DFT results

We ran PET-OMat-S (machine-learned potential) on Fe₂AlSi in Fm3̄m, no. 225 and found that its unit-cell volume is 176.0 Å³, its number of atoms in the cell is 16 and its volume per atom is 11.00 Å³.
When InYBa₂Te₅ in Cmc2₁, no. 36 is calculated with revPBE, the unit-cell volume is 1398 Å³, the number of formula units Z is 4 and the volume per atom is 38.82 Å³.
When ZnCd₂O₃ in Cc, no. 9 is calculated with PET-MAD-S 1.6+D3(BJ) (machine-learned potential), the unit-cell volume (24 atoms) is 345.6 Å³ and the volume per atom is 14.40 Å³.
We ran r²SCAN on Ga₈CoSc₂ in P4/mmm, no. 123 and found that its unit-cell volume is 177.6 Å³, its number of atoms in the cell is 11 and its volume per atom is 16.15 Å³.
When Bi₂CdK₄ in R3̄m, no. 166 is calculated with PET-MAD-S 1.6 (machine-learned potential), the unit-cell volume (hexagonal axes, Z = 3) is 980.8 Å³.
We ran HISS on Cu₂CoBa in R3̄m, no. 166 (remark: doubtful: the cell isn't fully relaxed) and found that its unit-cell volume (hexagonal axes, 12 atoms) is 273.0 Å³ and its volume per atom is 22.75 Å³.
We ran r²SCAN on FeSi2 in P4/mmm and found that its unit-cell volume is 36.75 Å³ and its number of atoms in the cell is 3.
When Rb₃CsTe₂Cl₈Br₄ in P4̄m2, no. 115 is calculated with PBEsol, the unit-cell volume (18 atoms) is 570.9 Å³.
When Cd3TeI4 in I-4m2 is calculated with r2SCAN+rVV10, the unit-cell volume (16 atoms) is 632.3 Å³.
We ran r2SCAN+rVV10 on SnMgRbTe₃ in P2₁/m, no. 11 and found that its unit-cell volume (Z = 2) is 437.9 Å³.
When NiN₂H₆Br₂ in C2/m, no. 12 is calculated with r2SCAN+rVV10, the unit-cell volume (Z = 2) is 255.2 Å³.
We ran GFN1-xTB (tight binding) on NbTiS in P4/nmm, no. 129 (remark: doubtful: it relaxed to a cell whose proportions differ from the given one's by over 8%) and found that its unit-cell volume (Z = 2) is 93.14 Å³.
When Ni₄SrB in P6/mmm, no. 191 is calculated with r²SCAN, the unit-cell volume (12 atoms) is 154.7 Å³.
We ran r2SCAN+U on Ni₁₅Y₁₅PbTlO₅₆ in C2/m, no. 12 and found that its unit-cell volume (176 atoms) is 1922 Å³.
When GaHg₂CuTeS₃ in P1, no. 1 is calculated with MACE-MPA-0 (machine-learned potential), the unit-cell volume is 201.1 Å³ and the number of atoms in the cell is 8.
We ran r²SCAN on Sn₄Ca₄SrBa₃ in Pm, no. 6 and found that its unit-cell volume is 448.7 Å³, its number of formula units Z is 1 and its volume per atom is 37.39 Å³.
When rock salt HfN is calculated with r²SCAN, the unit-cell volume is 91.83 Å³ and the number of atoms in the cell is 8.
We ran WC on Sn₂ZnCdAs₄ in I4̄, no. 82 and found that its unit-cell volume is 423.1 Å³ and its number of atoms in the cell is 16.
When PdNiGe in P-62m is calculated with PBEsol, the unit-cell volume (9 atoms) is 118.4 Å³.
When Ga₅N₂P₂As in Imm2, no. 44 is calculated with PBEsol, the unit-cell volume (20 atoms) is 331.0 Å³ and the volume per atom is 16.55 Å³.
We ran MACE-MPA-0 (machine-learned potential) on Rb₃As₂ in C2/c, no. 15 and found that its unit-cell volume (20 atoms) is 778.3 Å³ and its volume per atom is 38.91 Å³.
We ran r²SCAN on AlGaZn₂Li₄ in P4̄m2, no. 115 and found that its unit-cell volume (8 atoms) is 115.9 Å³ and its volume per atom is 14.49 Å³.
We ran r²SCAN on orthorhombic-I ZrO₂ in Pbca, no. 61 and found that its unit-cell volume (24 atoms) is 271.2 Å³.
We ran r²SCAN on Pt₈Nb₃Ta in Immm, no. 71 and found that its unit-cell volume is 389.2 Å³ and its number of formula units Z is 2.
We ran HSE12s on Zr₂HfBC in C2/c, no. 15 and found that its unit-cell volume is 321.6 Å³, its number of atoms in the cell is 20 and its volume per atom is 16.08 Å³.
When Zn₂MoTa₂ in P4/mbm, no. 127 is calculated with SG4, the unit-cell volume (10 atoms) is 155.0 Å³.
When AlNi in Pmmn, no. 59 is calculated with r²SCAN, the unit-cell volume is 142.4 Å³, the number of formula units Z is 6 and the volume per atom is 11.87 Å³.
We ran r²SCAN on ZnCdMg₄O₆ in Pm, no. 6 and found that its unit-cell volume is 183.4 Å³ and its number of formula units Z is 1.
When GaInCu₂Te₂Se₂ in P1, no. 1 is calculated with PET-OMAD-S (machine-learned potential), the unit-cell volume is 203.2 Å³ and the number of formula units Z is 1.
We ran PBEsol+D3 on Al₂Ga₃Sb₅ in R3m, no. 160 and found that its unit-cell volume (hexagonal axes) is 865.4 Å³ and its number of formula units Z is 3.
When SnMnF₆ in P1̄, no. 2 is calculated with r²SCAN, the unit-cell volume (8 atoms) is 116.3 Å³.
We ran r²SCAN on Ir₃Ca₂O₈ in R3̄m, no. 166 and found that its unit-cell volume (hexagonal axes) is 508.2 Å³, its number of formula units Z is 3 and its volume per atom is 13.03 Å³.